DFT-r2SCAN gives orthorhombic Pu3GaS6 [Cmc21, #36] a modulus of the Pu atomic spin moment with SO coupling of 4.54 Bohr magnetons and a spin contribution to the total magnetic moment with SOC of 14.54 μB per formula unit. r2SCAN+rVV10 predicts that monoclinic CrAuBaTe3 [P21/m, #11] has a modulus of the Cr atomic spin moment with SO coupling of 3.24 Bohr magnetons. r2SCAN+U+rVV10 gives trigonal PuMnCsCl6 [P312, #149] a modulus of the Mn atomic spin moment with SO coupling of 4.49 Bohr magnetons, a modulus of the Pu atomic spin moment with SO coupling of 4.54 Bohr magnetons and a spin contribution to the total magnetic moment with SOC of 0.14 μB per formula unit. DFT-r2SCAN predicts that orthorhombic IrNi6Cr2 [Fmmm, #69] has a modulus of the Cr atomic spin moment with SO coupling of 2.44 Bohr magnetons, a modulus of the Ni atomic spin moment with SO coupling of 0.30 Bohr magnetons and a modulus of the Ir atomic spin moment with SO coupling of 0.40 Bohr magnetons.